Computed values

1. trigonal CaAg2Te2 in #164, electron carriers: r2SCAN with spin–orbit coupling highest power factor over relaxation time (300 K) 1.6 ×10¹⁰ W/(m K² s), highest power factor over relaxation time (600 K) 4.4 ×10¹⁰ W/(m K² s), highest power factor over relaxation time (900 K) 13 ×10¹⁰ W/(m K² s)